Simulation summary

Crystal  Symmetry  System  Theory  Remark  Result
tetragonal Zr₃Pd₂Zn intermetallic  #123  -  r2SCAN meta-GGA  -  colour CIELAB (L*) 80; colour CIELAB (a*) -1; colour CIELAB (b*) 13; colour CIELAB (C*) 13
La3Mg3Ru2  C2/m  -  r2SCAN meta-GGA  -  colour CIELAB (L*) 79; colour CIELAB (a*) -1; colour CIELAB (b*) 2; colour CIELAB (C*) 3
RbAuTe  P63/mmc  -  r2SCAN+rVV10  -  states at the Fermi level 0.020 per eV per atom
rhombohedral Zr₃Au₂Zn₇ intermetallic  #166  -  r2SCAN meta-GGA  -  net spin moment (with spin-orbit coupling) 2.25 μB per formula unit
1L PdS₂/Bi (0001) interface  -  -  r2SCAN+rVV10  -  unrelaxed work of separation 0.364 J/m²; spacing 2.776 Å; work function of the contact 4.156 eV; change of vacuum level on adding the sheet 0.291 eV
tetragonal Ag₄SeS  #99  -  r2SCAN meta-GGA  -  electron density of states mass 0.28 m_e; effective density of conduction states at 300 K 3.7e+18 per cm³; distance to the next conduction band 0.70 eV; hole mass 0.50 m_e; hole density of states mass 0.87 m_e; effective density of valence states at 300 K 2e+19 per cm³
MnGa3  P42/mnm  (001) surface, ending in half a plane of Ga over half a plane of Ga and MnGa  r2SCAN meta-GGA  -  tensile surface stress averaged over directions 0.5 N/m
rhombohedral IrCo₃Sb₄Te₄  #146  -  SevenNet-0 (machine-learned potential)  -  bulk modulus 105 GPa
cubic WFe₄Ni intermetallic  #216  -  r2SCAN meta-GGA  -  plasma frequency 3.64 eV; rms Fermi velocity 2.61 ×10⁵ m/s; resistivity times mean free path 10.7 ×10⁻¹⁶ Ω m²; spin polarisation of current -7 %
La2ZnSnS5  Cmc21  holes  r2SCAN + SOC  The undoped crystal's own electrons and holes change the coefficient by 10 μV/K or more up to 10¹⁹ per cm³ at 900 K, and the second set's often at heavier doping and lower temperature too. Those values hang on the gap, and on giving electrons and holes the same relaxation time. r2SCAN usually makes a gap too narrow. HSE06 gives these bands a gap of 1.09 eV  Seebeck coefficient at 600 K (doping 1e+18 per cm³) 648 μV/K; Seebeck coefficient at 600 K (doping 1e+19 per cm³) 457 μV/K; Seebeck coefficient at 600 K (doping 1e+20 per cm³) 265 μV/K; Seebeck coefficient at 600 K (doping 1e+21 per cm³) 104 μV/K
tetragonal yttrium platinum phosphide (YPt₃P)  #99  -  GGA-PBEsol  -  density of states within about 0.2 eV of the Fermi level 0.450 states/eV per atom; shear modulus (Hill average) 76.03 GPa; Young's modulus (Hill average) 201.2 GPa; elastic constant C11 264.4 GPa; elastic constant C12 145.7 GPa; elastic constant C13 141.1 GPa
Ti4NbZn3  Pmmm  -  r2SCAN meta-GGA  -  mean Bader charge (Ti) 0.98 e; mean Bader charge (Nb) -0.72 e; mean Bader charge (Zn) -1.07 e
cubic barium indium fluoride (BaIn₄F₁₂)  #229  -  r2SCAN meta-GGA  -  field gradient Vzz (Ba) 0.00 ×10²¹ V/m²; field gradient Vzz (In) -5.85 ×10²¹ V/m²; field gradient's asymmetry (In) 0.00; quadrupole coupling size (In) 109 MHz; highest NQR line (In) 18.2 MHz; field gradient Vzz (F) 12.0 ×10²¹ V/m²
film of tetragonal MoO₂ (100) on ZnIn₂Se₄ (100)  -  -  r2SCAN+rVV10  -  shortest distance across 2.10 Å; interface dipole 0.60 eV
orthorhombic manganese vanadium oxide (MnV₂O₅)  #63  300 K  r2SCAN+U  -  cubic forces at classical thermal displacements percent of harmonic 16; four phonon percent of heat carrying phonons scattering 6; tunnelling percent of conductivity 5
glassy lanthanum-hafnium-oxygen (18.2 at.% La, 18.2 at.% Hf and 63.6 at.% O)  -  Mg_La, mean of the individual site values  r2SCAN meta-GGA  the same calculation in HSE06 failed its lab check; a learned potential made the glass  transition level above valence band (0/-1) 0.22 eV
Ga2TeS4  I4/m  -  r2SCAN+rVV10  -  calculated least direct gap 2.43 eV; calculated band gap with spin-orbit coupling 2.03 eV
trigonal lanthanum yttrium copper germanide (LaYCu₂Ge₂)  #164  -  HSE06 hybrid DFT  -  calculated band gap 0.00 eV
Tl2PbO4  Fd-3m  -  r2SCAN meta-GGA  -  field gradient Vzz (Tl) -12.9 ×10²¹ V/m²; field gradient's asymmetry (Tl) 0.00; field gradient Vzz (Pb) 0.00 ×10²¹ V/m²; field gradient Vzz (O) -0.87 ×10²¹ V/m²; field gradient's asymmetry (O) 0.00; quadrupole coupling size (O) 0.540 MHz
TlIn2Br2Cl  I4/mmm  -  r2SCAN + SOC  -  valence spin splitting 0.00 meV; valence spin splitting coefficient α 0.00 eV Å; conduction spin splitting 0.00 meV; conduction spin splitting coefficient α 0.00 eV Å
Ba3AsPS8  P3m1  -  r2SCAN meta-GGA  -  mean electron mass 0.43 m_e
La₀.₅Bi₀.₅Ga₀.₅Sc₀.₅O₃/SrTiO₃ heterostructure, (001) orientation, at the in-plane lattice constant of SrTiO₃  -  -  a dielectric-dependent hybrid + SOC  -  hole barrier from the first layer into the second 0.465 eV; calculated first layer's gap 3.793 eV; calculated second layer's gap 3.447 eV
monoclinic tantalum vanadium telluride (TaV₂Te₆)  #12  -  r2SCAN+rVV10  metallic, and in good metals electrons carry most of the heat  bulk over shear modulus 1.78; longitudinal sound speed 2.75 km/s; transverse sound speed 1.56 km/s; mean sound speed 1.74 km/s; Debye temperature 171 K; minimum lattice thermal conductivity 0.36 W/(m K)
orthorhombic MgGeN2  Pna21  -  strained cells' levels (r2SCAN, without spin-orbit coupling)  -  holes' deformation potential 3.5 eV